Calculated properties

* Mg2GeO4 (magnesium orthogermanate) (space group Fddd, #70): r2SCAN unit cell volume (56 atoms) 621.9 Å³, volume per atom 11.11 Å³
* CoSi2Bi (space group P2_1/c, #14): r2SCAN+rVV10 unit cell volume (Z = 16) 1145 Å³, volume per atom 17.89 Å³
* Heusler FeCo2Si: r2SCAN unit cell volume (16 atoms) 175.2 Å³
* Ni2LaH7 (space group Amm2, #38): PBEsol unit cell volume (Z = 2) 150.0 Å³
* BaPbZr2O6 (space group Amm2): SevenNet-l3i5 (machine-learned potential) unit cell volume (Z = 2) 306.9 Å³
* GeSi7 (space group R3): PET-OMAD-S (machine-learned potential) unit cell volume (hexagonal axes, 24 atoms) 438.1 Å³, volume per atom 18.26 Å³
* BiSnCs (space group Imm2, #44): r2SCAN unit cell volume 527.8 Å³, number of formula units Z 4, volume per atom 43.98 Å³
* Ca6HfO8 (space group Fm-3m): LDA unit cell volume (60 atoms) 826.0 Å³
* SrGeN2 (space group R-3m, #166): r2SCAN+rVV10 unit cell volume (hexagonal axes, 12 atoms) 149.0 Å³, volume per atom 12.42 Å³
* B2NAs (space group Cmm2, #35): r2SCAN+D3(BJ) unit cell volume 112.1 Å³, number of formula units Z 2
* tolovkite (IrSbS): r2SCAN unit cell volume 224.1 Å³, number of atoms in the cell 12
* MgInGa4O8 (space group F-43m): PBEsol unit cell volume 627.6 Å³, number of formula units Z 4